First-principles data

1. Ga2MgTe4 (R-3m): rVV10 unit cell volume (hexagonal axes) 673.2 Å³, number of atoms in the cell 21